{"formula": "hexagonal Sr₃Al₅", "sg": "P6₃/mmc", "xc": "DFT-r2SCAN", "product of resistivity and electron mean free path along the least favourable axis [×10⁻¹⁶ Ω m²]": 29.4}
{"formula": "monoclinic Fe₃Al₄", "sg": "C2/m", "xc": "DFT-r2SCAN", "single-crystal elastic constant C11 [GPa]": 233, "single-crystal elastic constant C12 [GPa]": 85.5, "single-crystal elastic constant C13 [GPa]": 87.4, "single-crystal elastic constant C22 [GPa]": 227, "single-crystal elastic constant C23 [GPa]": 81.9, "single-crystal elastic constant C33 [GPa]": 219}
{"formula": "C12H16Cl2AuN4O2", "sg": "P-1", "case": "at 2 GPa", "xc": "BEEF-vdW", "remark": "doubtful: the average over energy may be far from the value at the Fermi level itself, and can even change the other way", "electronic DOS in a window of about ±0.4 eV centered on the Fermi energy [states/eV per atom]": 0.073}
{"formula": "tetragonal Cu₂MgGaS₄", "sg": "I4̄2m", "xc": "DFT-HSE06", "calculated band gap [eV]": 0.0}
{"formula": "C2/c Y2SiO5(10-1) on P63/mmc InGaO3(10-10)", "xc": "r²SCAN+rVV10 with HSE06 band edges", "valence band lineup (Y₂SiO₅ measured from InGaO₃) [eV]": 0.02, "conduction band lineup (Y₂SiO₅ measured from InGaO₃) [eV]": 3.29}
{"formula": "titanium bismuth tellurium oxide glass (Te/(Ti+Bi+Te) = 0.21, Bi/(Ti+Bi+Te) = 0.17)", "xc": "r²SCAN+rVV10", "remark": "a learned potential made the glass", "mass density [g/cm3]": 5.212, "elastic modulus [GPa]": 73.0, "avg. CN of cations": 5.27, "average bond length d_avg [Å]": 2.011, "energy of formation [eV per atom]": -2.54}
{"formula": "I41/amd YSi2(001) on Fm-3m Ir(100), fit 2", "xc": "r²SCAN+rVV10", "work of separation (WoS) [J/m²]": 6.51, "shortest distance across the interface [Å]": 2.32, "contact potential [eV]": -1.16}
{"formula": "SrP", "sg": "P-62m", "case": "neutral P vacancy, site 2e at 0 0 0.31, P-rich", "xc": "r²SCAN+rVV10", "formation energy before relaxation [eV]": 2.70}
{"formula": "hexagonal Sc₆ZnAs₂", "sg": "P6̄2m", "xc": "DFT-r2SCAN", "Sc 3d partial density of states at the Fermi level per eV per Sc atom": 0.57, "Zn 3d partial density of states at the Fermi level per eV per Zn atom": 0.020, "As 4s partial density of states at the Fermi level per eV per As atom": 0.005, "As 4p partial density of states at the Fermi level per eV per As atom": 0.067}
{"formula": "orthorhombic HfFeSi", "sg": "Pnma", "case": "single Fe ↔ Si site swap, charge: 0", "xc": "DFT-r2SCAN", "site-exchange energy for two neighboring atoms [eV]": 2.83}
{"formula": "silicon aluminum magnesium oxide glass (Al/(Si+Al+Mg) = 0.34, Mg/(Si+Al+Mg) = 0.11)", "xc": "r²SCAN+rVV10", "remark": "a learned potential made the glass", "mass density [g/cm3]": 2.56}
{"formula": "cubic ScHfPt₆(100) surface", "sg": "Fm3̄m", "xc": "DFT-r2SCAN", "specific surface energy [J/m²]": 2.4}
{"formula": "orthorhombic Na₂ZnGe", "sg": "Cmcm", "xc": "HSE06 + spin-orbit coupling", "undoped electrical conductivity over relaxation time along the a axis at 300 K [×10¹⁸ per Ω m s]": 4.2, "undoped electrical conductivity over relaxation time along the a axis at 600 K [×10¹⁸ per Ω m s]": 6.4, "undoped electrical conductivity over relaxation time along the a axis at 900 K [×10¹⁸ per Ω m s]": 9.0, "intrinsic b-axis conductivity normalised by the relaxation time τ at 300 K [×10¹⁸ per Ω m s]": 1.3, "intrinsic b-axis conductivity normalised by the relaxation time τ at 600 K [×10¹⁸ per Ω m s]": 2.0, "intrinsic b-axis conductivity normalised by the relaxation time τ at 900 K [×10¹⁸ per Ω m s]": 3.0}
{"formula": "tetragonal Pt₄Zn", "sg": "I4/m", "xc": "DFT-r2SCAN", "density of states at the Fermi level [per eV per atom]": 1.00}
{"formula": "orthorhombic MgZn₂O₃", "sg": "Imm2", "xc": "DFT-r2SCAN", "B/G ratio": 3.20, "longitudinal acoustic velocity [km/s]": 6.47, "shear sound velocity [km/s]": 3.04, "average sound speed v_avg [km/s]": 3.42, "Debye temperature TD [K]": 447, "minimum phonon thermal conductivity [W m⁻¹ K⁻¹]": 1.3}
{"formula": "tetragonal AuAs", "sg": "P4₂/mmc", "xc": "DFT-r2SCAN", "VLT (10 nm film) [%]": 28, "bandwidth of hyperbolic dispersion [eV]": 0.70, "mean imaginary dielectric constant ε₂ due to interband transitions at wavelengths of 800 to 2500 nm": 8.8}
{"formula": "CrFeNi2", "sg": "I-4m2", "xc": "DFT-r2SCAN", "ε″ (interband, 3 eV)": 22, "ε″ (interband, 5 eV)": 6.1}
{"formula": "trigonal CsGdCu₂P₂", "sg": "P3̄m1", "xc": "DFT-r2SCAN", "heat of formation [eV per atom]": -0.8}
{"formula": "(Zr₀.₅₆Hf₀.₄₄)O₂ glass", "xc": "r²SCAN+rVV10", "remark": "a learned potential made the glass", "Cahill-Pohl minimum thermal conductivity at 300 K [W m⁻¹ K⁻¹]": 0.99, "high-temperature k_min from the Cahill model [W m⁻¹ K⁻¹]": 1.1, "longitudinal speed of sound [km/s]": 5.33, "transverse elastic wave velocity [km/s]": 2.71}
{"formula": "hexagonal Y₃Mg₄", "sg": "P6₃/m", "xc": "DFT-r2SCAN", "site-projected magnetic moment of Y [Bohr magnetons]": 0.05}
{"formula": "tetragonal Ti₂Co₂Ir₂GaAl", "sg": "P4̄m2", "xc": "DFT-r2SCAN", "Co-site μ_spin magnitude (incl. SOC) [Bohr magnetons]": 1.45}
{"formula": "CaSnO3", "sg": "R-3c", "xc": "DFT-r2SCAN", "m* of holes parallel to the (001) plane [m₀]": 2.1, "hole effective mass along c [m₀]": 2.9}
{"formula": "orthorhombic Ba₂NiCu", "sg": "Amm2", "xc": "MACE-MPA-0 (machine-learned potential)", "remark": "doubtful: it relaxed to a cell whose proportions differ from the given one's by over 8%", "softest optical mode frequency at q = 0 (negative if unstable) [1/cm]": 48.70}
{"formula": "LiNd2HO3", "sg": "Immm", "xc": "DFT-r2SCAN", "remark": "4f levels left out", "hull distance [meV per atom]": 0.0, "ρ [g/cm3]": 7.02}
{"formula": "triclinic FeVMoO₇(101) surface", "sg": "P1̄", "case": "O (out of FeO₂) termination above Mo, 2 O, O, FeO (out of FeO₂) and 2 O", "xc": "r²SCAN+U", "specific surface energy [J/m²]": 0.4}
{"formula": "orthorhombic W₃MnB₄", "sg": "Pmm2", "xc": "DFT-r2SCAN", "Mn-site μ_spin magnitude (incl. SOC) [Bohr magnetons]": 2.51, "total spin moment (SOC included) [μB per formula unit]": 2.64}
{"formula": "Rh2In2Sn", "sg": "P4/mbm", "case": "119Sn Mössbauer spectrum", "xc": "DFT-r2SCAN", "δ(Sn) relative to CaSnO₃ or SnO₂ [mm/s]": 1.90, "QS(Sn) [mm/s]": -2.28, "tin electric field gradient (Vzz) [×10²¹ V/m²]": 27.5, "η of the EFG at Sn": 0.00}
{"formula": "triclinic Li₃AsO₄·8H₂O", "sg": "P1", "xc": "r²SCAN+rVV10", "hull distance [meV per atom]": 0.0, "atomization energy per atom [eV per atom]": 3.81, "ρ [g/cm3]": 1.86}
{"formula": "orthorhombic Pd₃Ga₂B", "sg": "Pmm2", "xc": "PET-OMat-S (machine-learned potential)", "modulus of rigidity (Hill average) [GPa]": 39.05, "Young's modulus E in the Hill approximation [GPa]": 107.2, "Hill-averaged Poisson ratio": 0.372, "vL (polycrystal) [km/s]": 4.587, "aggregate shear-wave velocity VS [km/s]": 2.070, "Debye temperature from elastic constants [K]": 286.6}
{"formula": "ZnOs2O6", "sg": "P42/mnm", "xc": "DFT-r2SCAN", "Os-site μ_spin magnitude (incl. SOC) [Bohr magnetons]": 0.95}
{"formula": "Mg3Zn2Al", "sg": "Fd-3m", "xc": "DFT-r2SCAN", "heat of formation [eV per atom]": -0.1}
{"formula": "trigonal EuMg₂Sb₂", "sg": "P3̄m1", "xc": "r²SCAN+U", "mean Eu spin moment together with the spin it induces in its surroundings [Bohr magnetons]": 6.98}